MACE-MPA-0 (machine-learned potential) gives NaLiNb2O6 [R3] a cell volume (hexagonal axes, 30 atoms) of 378.0 Å³ and a volume per atom of 12.60 Å³.
PBEsol predicts that MgGaF5 [C2/c] has a cell volume of 334.1 Å³ and a number of atoms in the cell of 28.
r²SCAN gives LaYSeS [R3m] a cell volume (hexagonal axes, Z = 3) of 296.4 Å³.
PET-OMat-S (machine-learned potential) predicts that Os$_{2}$Au$_{5}$Si [Pbam] has a cell volume (Z = 2) of 263.2 Å³.
PBEsol+D3(BJ) gives CaMg$_{2}$Sb$_{2}$ [P$\bar{3}$m1] a cell volume (Z = 1) of 132.1 Å³ and a volume per atom of 26.42 Å³.
PBEsol gives MnAl$_{6}$ [Cmcm] a cell volume (28 atoms) of 422.3 Å³ and a volume per atom of 15.08 Å³.
PBEsol gives Pt5S4 [P21/c] a cell volume of 296.3 Å³ and a number of atoms in the cell of 18.
MACE-MPA-0 (machine-learned potential) predicts that ZrHfO4 [Pmmn] has a cell volume (12 atoms) of 138.3 Å³.
r²SCAN gives Li$_{2}$Zr$_{5}$N$_{7}$ [R3m] a cell volume (hexagonal axes) of 486.8 Å³ and a number of formula units Z of 3.
vdW-DF2 predicts that BaMn$_{2}$Sb$_{2}$ [I4/mmm] has a cell volume (Z = 2) of 298.0 Å³.
r²SCAN predicts that V$_{2}$Mo$_{2}$O$_{11}$ [P2$_{1}$/c] has a cell volume of 403.2 Å³ and a number of formula units Z of 2.
r²SCAN+rVV10 predicts that Sc$_{5}$SnTe$_{5}$ [C2/m] has a cell volume (22 atoms) of 596.9 Å³.
r²SCAN predicts that TiIrSi [P-62m] has a cell volume of 130.3 Å³ and a number of atoms in the cell of 9.
r²SCAN+rVV10 gives ordered InBr$_{2}$I$_{0.5}$Cl$_{0.5}$ [Cm] a cell volume (16 atoms) of 507.3 Å³.
SevenNet-l3i5 (machine-learned potential) predicts that In$_{3}$NAs$_{2}$ [Imm2] has a cell volume (Z = 2) of 285.6 Å³ and a volume per atom of 23.80 Å³.
rSCAN gives NbAs [P$\bar{6}$m2] a cell volume (Z = 1) of 35.03 Å³.